Computed values

tetragonal Ag2Li4La (space group I4/mmm, no. 139), lattice parameters set to LaPd4Ag2 values by DFT-HSE06 -> density of states N(E) averaged over approximately EF ± 0.2 eV 0.481 states/eV per atom
trigonal Be2TiHfSi2 (space group P-3m1, no. 164) by phonons alone in r²SCAN, at 300 K -> electron mean free path λ at 300 K (r2SCAN) 21.6 nm
Sc4AgAu2Zn (space group R-3m) by DFT-r2SCAN -> formation energy from the elements -0.61 eV per atom
orthorhombic discandium carbide (Sc2C) (space group Pnnm, no. 58) by DFT-PBEsol -> volume per atom 16.5 Å³/atom
monoclinic SnPtF6 (space group C2/m, no. 12) by r²SCAN+rVV10 -> constant-volume specific heat (Cv, 298 K) 0.383 J/(g K)
SrMgPt2O6 (space group P-31m), temperature: 300 by Boltzmann equation in PET-MAD, on a structure that the potential relaxed and DFT didn't -> MLIP-BTE fraction of phonon thermal conductivity arising from intermode tunneling at 300 K 2.70 %, Γ_4ph/Γ_total of heat-carrying modes (300 K, BTE, ML potential) 7.2 %, MFP below which phonons contribute 50% of κ_lat at 300 K (ML potential, BTE) 25.1 nm, κL along a at 300 K (MLIP, BTE) 12.25 W/m·K, MLIP-based phonon thermal conductivity in the b direction at 300 K from Boltzmann transport theory 12.25 W/m·K, c-axis lattice thermal conductivity at 300 K from the Boltzmann transport equation with a machine-learned potential 3.24 W/m·K
orthorhombic tantalum pentafluoride (TaF5) (space group Pnma, no. 62) by r²SCAN+rVV10 (remark: without LO-TO splitting) -> maximum zone-center phonon frequency (no LO-TO splitting) 760 cm⁻¹
tetragonal Fe4MoTi5 (space group P4/mmm, no. 123) by DFT-r2SCAN -> minimum Ti–Fe interatomic distance 2.55 Å, minimum Ti–Mo interatomic distance 2.70 Å